Simulation summary

| Compound | Symmetry | Method | Result |
|---|---|---|---|
| RhPd2In4 | I4/mmm, tetragonal | r2SCAN meta-GGA | unit cell volume 267.1 Å³; number of atoms in the cell 14 |
| Ag4Cu | I4/mmm, tetragonal | PET-OMat-S (machine-learned potential) | unit-cell volume (Z = 2) 166.2 Å³; volume per atom 16.62 Å³ |
| Cd2HgS2Se | P3m1 | Stillinger-Weber (force field) | cell volume (Z = 1) 155.3 Å³ |
| SrRh2InGe | P4/nmm | r2SCAN meta-GGA | cell volume 201.1 Å³; number of formula units Z 2 |